Calculated properties

With DFT-r2SCAN, we obtain for YNi2As2 (P4/nmm, #129) a volume of the unit cell of 158.9 Å³ and a number of formula units Z of 2.
Calculations on InAl4Sb2As3 (I-4m2, #119) with vdW-DF3-opt2 yield a cell volume V (20 atoms) of 533.0 Å³ and a volume per atom of 26.65 Å³.
With PET-OMat-S (machine-learned potential), we obtain for CdMnTe2 (P-3m1, #164) a unit cell volume of 107.1 Å³, a number of formula units Z of 1 and a volume per atom of 26.78 Å³.
With PET-MAD-S 1.6 (machine-learned potential), we obtain for Li3VTe4 (P-43m, #215) a volume of the conventional unit cell (8 atoms) of 281.2 Å³ and a volume per atom of 35.15 Å³.
Calculations on Na2Nb2O5Cl2 (I4/mmm, #139) with DFT-r2SCAN yield a unit cell volume (22 atoms) of 350.2 Å³.
Calculations on Ni3HgPbS2 (R-3m, #166) with DFT-r2SCAN yield a unit cell volume (hexagonal axes, 21 atoms) of 365.4 Å³.
Calculations on wurtzite InSb with r2SCAN+rVV10 yield a unit-cell volume (4 atoms) of 138.6 Å³ and a volume per atom of 34.66 Å³.
Calculations on BaAu3Ga (P4/nmm, #129) with DFT-r2SCAN yield a volume of the unit cell of 237.1 Å³ and a number of formula units Z of 2.
With DFT-r2SCAN, we obtain for ScTa3Nb4 (P4/mmm, #123) a volume of the unit cell of 148.2 Å³, a number of formula units Z of 1 and a volume per atom of 18.52 Å³.
With r2SCAN+U, we obtain for Ce2(SeO3)3 (Pnma, #62) a volume of the unit cell (56 atoms) of 845.0 Å³.
Calculations on TiNi (P4/nmm, #129) with DFT-HSE06 yield a cell volume V (4 atoms) of 53.59 Å³.
With r2SCAN+rVV10, we obtain for Ag2InGaS4 (I-4) a unit-cell volume of 363.2 Å³ and a number of formula units Z of 2.
Calculations on Nb2BN (Cmcm, #63) with DFT-PBE yield a cell volume V (Z = 4) of 177.9 Å³.
With r2SCAN+D4, we obtain for C28H12F4N4O2S2 (P-1, #2) a unit cell volume (Z = 1) of 573.7 Å³.
With r2SCAN+rVV10, we obtain for Cs3SbS3 (P213, #198) a unit cell volume of 1066 Å³, a number of atoms in the cell of 28 and a volume per atom of 38.06 Å³.
Calculations on Li6MgI8 (Fm-3m, #225) with DFT-r2SCAN yield a volume of the conventional unit cell of 1744 Å³ and a number of atoms in the cell of 60.
With DFT-PBE, we obtain for Na9(N3)I8 (P-31m, #162) a volume of the unit cell (20 atoms) of 624.6 Å³.
Calculations on chalcopyrite AgAlSe2 with DFT-HSE06 yield a unit cell volume of 395.8 Å³ and a number of formula units Z of 4.
Calculations on GaAlSb2 (P2/m, #10) with DFT-PBEsol yield a volume of the unit cell of 235.2 Å³ and a number of atoms in the cell of 8.
Calculations on TaZr2TiN2 (Amm2, #38) with DFT-r2SCAN yield a volume of the unit cell (12 atoms) of 173.7 Å³ and a volume per atom of 14.48 Å³.
With r2SCAN+rVV10, we obtain for SrAgBiSe3 (P21/m, #11) a unit cell volume of 323.6 Å³, a number of formula units Z of 2 and a volume per atom of 26.97 Å³.
With DFT-r2SCAN, we obtain for Rh2S3 (Pbcn) a volume of the conventional unit cell (Z = 4) of 315.1 Å³ and a volume per atom of 15.75 Å³.
Calculations on CaMo4Au2 (Imma, #74) with DFT-r2SCAN yield a volume of the conventional unit cell (Z = 12) of 1520 Å³.
With SevenNet-0 (machine-learned potential), we obtain for CoNi2Sn4 (C2/m, #12) a unit cell volume of 254.9 Å³, a number of formula units Z of 2 and a volume per atom of 18.20 Å³.
With DFT-r2SCAN, we obtain for Ca3MgPBiI2 (Pm, #6) a unit-cell volume (Z = 1) of 257.2 Å³.
Calculations on WRuCoPd (Pmmm, #47) with DFT-r2SCAN yield a cell volume of 54.53 Å³ and a number of atoms in the cell of 4.
With DFT-r2SCAN, we obtain for CaTiO3 (R-3, #148) a volume of the conventional unit cell (hexagonal axes, Z = 6) of 363.0 Å³.
Calculations on CsYHgSe3 (Cmcm, #63) with DFT-PBEsol yield a volume of the unit cell (Z = 4) of 732.2 Å³.
Calculations on Ge2Si11C (Imm2, #44) with DFT-PBEsol yield a cell volume V of 524.6 Å³, a number of atoms in the cell of 28 and a volume per atom of 18.74 Å³.
Calculations on ZrTiWTe6 (P312, #149) with vdW-DF3-opt2 yield a conventional cell volume of 242.0 Å³ and a number of atoms in the cell of 9.
With Stillinger-Weber (force field), we obtain for Zn4TeSe3 (P-43m, #215) a conventional cell volume of 194.4 Å³, a number of formula units Z of 1 and a volume per atom of 24.31 Å³.
Calculations on Ni3AgCu4In4 (P3m1) with SG4 yield a unit cell volume (12 atoms) of 175.5 Å³ and a volume per atom of 14.62 Å³.